{"compound": "In2SnI4", "space_group": "C2/m, #12", "method": "SG4", "unit cell volume [Å³]": 605.2, "number of formula units Z": 2, "volume per atom [Å³]": 43.23}
{"compound": "Sm6Co2In", "space_group": "Immm, #71", "method": "PBE", "conventional cell volume [Å³]": 962.3, "number of formula units Z": 4}
{"compound": "Hf6IrCo", "space_group": "I4/mmm, #139", "method": "r2SCAN", "cell volume (Z = 2) [Å³]": 305.7}
{"compound": "Ta3MnRu4", "space_group": "Pmmm, #47", "method": "r2SCAN", "cell volume [Å³]": 122.4, "number of formula units Z": 1, "volume per atom [Å³]": 15.30}
{"compound": "Sb3GaAs4", "space_group": "R3m", "method": "PET-MAD-S 1.6 (machine-learned potential)", "volume of the unit cell (hexagonal axes) [Å³]": 788.7, "number of formula units Z": 3}
{"compound": "CdHgS2", "space_group": "Pna2_1, #33", "method": "Stillinger-Weber (force field)", "cell volume [Å³]": 399.7, "number of atoms in the cell": 16}
{"compound": "LaNiCd2", "space_group": "Cmcm", "method": "r2SCAN", "volume of the unit cell (Z = 4) [Å³]": 346.1}
{"compound": "Hg3SeTe2", "space_group": "I-4m2, #119", "method": "r2SCAN", "volume of the conventional unit cell [Å³]": 402.7, "number of formula units Z": 2}
{"compound": "Sc3AlO", "space_group": "Cmmm", "method": "optB86b-vdW", "unit cell volume [Å³]": 336.7, "number of atoms in the cell": 20}
{"compound": "MgAg2SiS4", "space_group": "Pmn2_1, #31", "method": "PBE", "cell volume V (Z = 2) [Å³]": 353.7}
{"compound": "AuAlS2", "space_group": "Pna2_1, #33", "method": "HSE06", "unit cell volume (Z = 4) [Å³]": 365.8}
{"compound": "Sc4RhCu3", "space_group": "Pmmm, #47", "method": "r2SCAN", "conventional cell volume (8 atoms) [Å³]": 134.9}